DFT results

intermetallic LiMg3Zn (space group Cmcm, orthorhombic)
functional: r²SCAN
interband part of Im ε(ω) at a photon energy of 0.5 eV: 54
interband part of Im ε(ω) at a photon energy of 0.75 eV: 30
interband part of Im ε(ω) at a photon energy of 1 eV: 29
interband part of Im ε(ω) at a photon energy of 1.25 eV: 34
interband part of Im ε(ω) at a photon energy of 1.5 eV: 47
interband part of Im ε(ω) at a photon energy of 2 eV: 33